First-principles data

1. monoclinic Ag7Ca3Ge4 (space group #12): r²SCAN (ρλ)_max (worst transport axis) 36.9 ×10⁻¹⁶ Ω m²
2. orthorhombic TcLi3H6 (space group #58): r²SCAN (ρλ)_max (worst transport axis) 410 ×10⁻¹⁶ Ω m²
3. monoclinic PtIr2Ge4 (space group #12): r²SCAN (ρλ)_max (worst transport axis) 44.2 ×10⁻¹⁶ Ω m²
4. V2MnCoIr2Ga2 (space group P-4m2): r²SCAN (ρλ)_max (worst transport axis) 20.3 ×10⁻¹⁶ Ω m², current spin polarisation P 20 %
5. tetragonal InRh2La2 (space group #127): r²SCAN (ρλ)_max (worst transport axis) 32.1 ×10⁻¹⁶ Ω m²
6. triclinic Al2Sc13 (space group #2): r²SCAN (ρλ)_max (worst transport axis) 69.3 ×10⁻¹⁶ Ω m², current spin polarisation P 14 %
7. YMg4Au5 (space group P4/mmm): r²SCAN (ρλ)_max (worst transport axis) 13.1 ×10⁻¹⁶ Ω m²
8. orthorhombic Rh5La2Ge4 (space group #69): r²SCAN (ρλ)_max (worst transport axis) 31.6 ×10⁻¹⁶ Ω m²
9. hexagonal Be2Mn (space group #194): r²SCAN (ρλ)_max (worst transport axis) 47.9 ×10⁻¹⁶ Ω m²
10. orthorhombic AuTm (space group #63): r²SCAN (ρλ)_max (worst transport axis) 16.9 ×10⁻¹⁶ Ω m²
11. Ca2AgAu2Zn (space group Ibam): r²SCAN (ρλ)_max (worst transport axis) 29.8 ×10⁻¹⁶ Ω m²
12. monoclinic Rh3Zr4Ge (space group #6): r²SCAN (ρλ)_max (worst transport axis) 35.2 ×10⁻¹⁶ Ω m²
13. orthorhombic AlCo4La (space group #65): r²SCAN (ρλ)_max (worst transport axis) 38.2 ×10⁻¹⁶ Ω m²
14. tetragonal Cu3Ni (space group #139): r²SCAN (ρλ)_max (worst transport axis) 14.3 ×10⁻¹⁶ Ω m²
15. monoclinic Ga5Ir2 (space group #15): r²SCAN (ρλ)_max (worst transport axis) 62.4 ×10⁻¹⁶ Ω m²
16. tetragonal AlPt6Ni2 (space group #136): r²SCAN (ρλ)_max (worst transport axis) 12.1 ×10⁻¹⁶ Ω m², current spin polarisation P -4 %
17. trigonal In2Zr4CO (space group #164): r²SCAN (ρλ)_max (worst transport axis) 46.1 ×10⁻¹⁶ Ω m²
18. Sc3Cu6Ga5 (space group Immm): r²SCAN (ρλ)_max (worst transport axis) 22.2 ×10⁻¹⁶ Ω m²
19. ScHf2Cu4Si4 (space group Immm): r²SCAN (ρλ)_max (worst transport axis) 31.2 ×10⁻¹⁶ Ω m²
20. Y2Ni4Sn3 (space group Cmce): r²SCAN (ρλ)_max (worst transport axis) 22.6 ×10⁻¹⁶ Ω m²
21. Ni3Sn4 (space group R-3m): r²SCAN (ρλ)_max (worst transport axis) 20.8 ×10⁻¹⁶ Ω m²
22. tetragonal Fe6Ca2P5 (space group #139): r²SCAN (ρλ)_max (worst transport axis) 47.6 ×10⁻¹⁶ Ω m²
23. orthorhombic AuGe2 (space group #58): r²SCAN (ρλ)_max (worst transport axis) 36.3 ×10⁻¹⁶ Ω m²
24. tetragonal CoMnCaSi2 (space group #119): r²SCAN (ρλ)_max (worst transport axis) 22.4 ×10⁻¹⁶ Ω m², current spin polarisation P 48 %